{"compound": "Ca₂Ni₆P₅", "space_group": "Pmmn", "method": "DFT-r2SCAN", "remark": "the crystal is unstable", "energy given off on taking up solid Mg [eV per Mg atom]": 3.32}
{"compound": "chalcopyrite BeGeAs₂", "method": "DFT-r2SCAN", "energy given off on taking up solid Mg [eV per Mg atom]": 1.06, "mass that the first step takes up as Mg [%]": 21.0}